When a S dopant on a C site (SC) in monoclinic boron carbide (Cm, No. 8) (on the 2a site, fractional coordinates 0.2, 0, 0.99) is calculated with r²SCAN with HSE06 band edges, the number of unpaired electrons per defect of charge +2 is 0.00, the number of unpaired electrons per defect of charge 0 is 0.00, the number of unpaired electrons per defect of charge -1 is 1 and the number of unpaired electrons per defect of charge -2 is 0.00.
When α-iodic acid is calculated with r²SCAN+rVV10, the elastic stiffness constant C44 is 22.2 GPa, the elastic stiffness constant C55 is 26.2 GPa and the elastic stiffness constant C66 is 19.3 GPa.